Computed values

Task: estimate the DFT (LDA) result for SnS$_2$ (tin disulfide) in #227.
Answer: unit cell volume (48 atoms) 1076 Å³

Task: estimate the DFT-r2SCAN result for Fe2RuB3 in R32.
Answer: unit cell volume (hexagonal axes, Z = 3) 157.7 Å³